Calculated properties

Formula & Symmetry & Theory & Result \\
\hline
AgGaSn & R3m & PBEsol & lowest optical phonon at the zone centre (negative if imaginary) 50.29 cm⁻¹ \\
defect chalcopyrite zinc gallium telluride & - & r²SCAN & energy of formation -0.47 eV per atom \\